Computed values

- Pt₆B in C2/c, no. 15: r2SCAN meta-GGA minimum platinum–boron bond distance d_min 2.09 Å
- TmScGe2O7 in C2: r2SCAN meta-GGA minimum germanium–oxygen bond distance d_min 1.74 Å, minimum scandium–oxygen bond distance d_min 2.09 Å, minimum thulium–oxygen bond distance d_min 2.18 Å
- Zn₄ZrY in Pmmm, no. 47: r2SCAN meta-GGA d_NN(Zn–Zn) 2.42 Å, minimum zirconium–zinc bond distance d_min 2.97 Å, minimum yttrium–zinc bond distance d_min 3.05 Å
- Ni₅MnSc₆ in Pmma, no. 51: r2SCAN meta-GGA minimum scandium–nickel bond distance d_min 2.62 Å, minimum scandium–manganese bond distance d_min 2.81 Å
- MgAg2Sn in P4/mmm: r2SCAN meta-GGA d_NN(Ag–Ag) 2.87 Å, minimum magnesium–silver bond distance d_min 2.91 Å, minimum silver–tin bond distance d_min 3.02 Å
- ScHfNi2Ga4 in Amm2: r2SCAN meta-GGA minimum nickel–gallium bond distance d_min 2.42 Å, minimum hafnium–nickel bond distance d_min 2.66 Å, minimum scandium–nickel bond distance d_min 2.66 Å
- PtSr₈N₄ in R3̄m, no. 166: r2SCAN+rVV10 minimum strontium–nitrogen bond distance d_min 2.57 Å, minimum strontium–platinum bond distance d_min 3.05 Å
- W₂Sr₃O₉ in C2/c, no. 15: r2SCAN meta-GGA minimum tungsten–oxygen bond distance d_min 1.80 Å, minimum strontium–oxygen bond distance d_min 2.56 Å
- PtPd₄Ti in C2/m, no. 12: r2SCAN meta-GGA minimum titanium–palladium bond distance d_min 2.74 Å, minimum palladium–platinum bond distance d_min 2.75 Å
- AuBa₈P₅ in I4̄, no. 82: r2SCAN+rVV10 minimum barium–phosphorus bond distance d_min 3.15 Å, minimum barium–gold bond distance d_min 3.39 Å
- ScPdAl3 in Pnma: r2SCAN meta-GGA minimum palladium–aluminum bond distance d_min 2.43 Å, minimum scandium–aluminum bond distance d_min 2.97 Å
- CaKCsI₄ in I4mm, no. 107: r2SCAN+rVV10 minimum calcium–iodine bond distance d_min 3.02 Å, minimum potassium–iodine bond distance d_min 3.53 Å, minimum cesium–iodine bond distance d_min 3.64 Å
- Ca2Pt7InP3 in I-4m2: r2SCAN meta-GGA minimum platinum–phosphorus bond distance d_min 2.28 Å, minimum platinum–indium bond distance d_min 2.86 Å, minimum calcium–phosphorus bond distance d_min 3.02 Å
- GaZr₄PN₂ in P6̄m2, no. 187: r2SCAN meta-GGA minimum zirconium–nitrogen bond distance d_min 2.28 Å, minimum zirconium–phosphorus bond distance d_min 2.63 Å, minimum zirconium–gallium bond distance d_min 2.93 Å
- NpIn₂HgBr₆ in R3, no. 146: r2SCAN+U minimum neptunium–bromine bond distance d_min 2.77 Å, minimum indium–bromine bond distance d_min 3.26 Å, minimum mercury–indium bond distance d_min 3.42 Å
- Zn₃CdSe₄ in P4̄m2, no. 115: r2SCAN+rVV10 minimum zinc–selenium bond distance d_min 2.45 Å, minimum cadmium–selenium bond distance d_min 2.62 Å
- K₄RbCs₃Br₈ in R3̄m, no. 166: r2SCAN+rVV10 minimum potassium–bromine bond distance d_min 3.29 Å, minimum rubidium–bromine bond distance d_min 3.48 Å, minimum cesium–bromine bond distance d_min 3.55 Å
- Pt2As in C2/m: r2SCAN meta-GGA minimum platinum–arsenic bond distance d_min 2.45 Å
- CuMg₃Sr in P2₁/m, no. 11: r2SCAN meta-GGA minimum magnesium–copper bond distance d_min 2.73 Å, minimum strontium–copper bond distance d_min 3.10 Å
- CuAgCsCl₄ in P2₁/m, no. 11: r2SCAN+U+rVV10 minimum copper–chlorine bond distance d_min 2.19 Å, minimum silver–chlorine bond distance d_min 2.51 Å, minimum cesium–chlorine bond distance d_min 3.29 Å
- ZnIrCa₆ in Amm2, no. 38: r2SCAN meta-GGA minimum calcium–iridium bond distance d_min 2.88 Å, minimum calcium–zinc bond distance d_min 3.11 Å
- LuAuAl in P-62m: r2SCAN meta-GGA minimum gold–aluminum bond distance d_min 2.66 Å, minimum lutetium–gold bond distance d_min 2.95 Å
- InKSbH in R3m, no. 160: r2SCAN+rVV10 minimum indium–hydrogen bond distance d_min 1.82 Å, minimum potassium–hydrogen bond distance d_min 2.81 Å, minimum indium–antimony bond distance d_min 2.82 Å
- ZnAg₅ in R3̄c, no. 167: r2SCAN meta-GGA d_NN(Ag–Ag) 2.85 Å, minimum silver–zinc bond distance d_min 2.87 Å